Simulation summary

V3O2Te4 (C2/m, #12) by r2SCAN+rVV10 -> avg. Bader charge (V) 1.49 e, avg. Bader charge (O) -1.15 e, avg. Bader charge (Te) -0.54 e
MnSb (manganese monoantimonide) (Pmma, #51), 121Sb Mössbauer effect by r2SCAN -> site-averaged isomer shift δIS (rel. to InSb) -0.95 mm/s